Simulation summary

Compound	Space group	Case	Theory	ε_s
Ga3AlMg2O8	R-3m, No. 166	strained +3% in shear between [11-20] and [1-100]	DFT (r2SCAN)	9